DFT results

With r2SCAN+rVV10, we obtain for Fe2TaS3 in P21/m a single-layer work function Φ of 4.95 eV, a net magnetisation M of the isolated layer of 4.95 μB per formula unit, a layer thickness between outermost atomic planes of 3.36 angstrom, an interlayer spacing in the crystal of 6.01 angstrom and a shortest distance between atoms in adjacent layers of 3.48 angstrom.